Calculated properties

Task: estimate the r²SCAN result for PtSnZn [F4̄3m].
Answer: unit-cell volume (Z = 4) 234.4 Å³ and volume per atom 19.53 Å³